YF<sub>3</sub> (010) grown on rock-salt NbN (100) by r²SCAN+rVV10 (remark: this method missed its lab check) → static permittivity of the film along the normal 8.95
KCaCrBr6 [P-31c] by hybrid DFT (HSE06) → computed least direct gap 3.33 eV
Y<sub>3</sub>Cu<sub>2</sub>Al<sub>9</sub> [Immm] by DFT (r2SCAN) → resistivity times mean free path along worst axis 42.1 ×10⁻¹⁶ Ω m²
delafossite PdCoO<sub>2</sub> [R-3m], [1-100] axis strained uniaxially by -0.75% by DFT (r2SCAN) → volume 10 Å³/atom
Sr<sub>3</sub>Zn<sub>2</sub>P<sub>4</sub> [C2/m] by DFT (r2SCAN) → rms displacement along one axis at 0 K (Sr) 0.043 Å, rms displacement along one axis at 0 K (Zn) 0.047 Å, rms displacement along one axis at 0 K (P) 0.052 Å
In<sub>6</sub>P<sub>3</sub>AsSb<sub>2</sub> [P3m1], [0001] axis strained uniaxially by +2% by PET-OMat-S (machine-learned potential) → volume 31 Å³/atom
Y4NiS3 [P2/c] by DFT (r2SCAN) → permittivity at 633 nm (ε1) 1.8, permittivity at 633 nm (ε2) 8.3
Cs<sub>2</sub>Ag<sub>2</sub>HgCl<sub>6</sub> [R-3m] by r²SCAN+rVV10 → energy above hull 66 meV/atom, cohesive energy 2.79 eV/atom, density 4.40 g/cm³, formation energy with spin-orbit coupling -1.287 eV/atom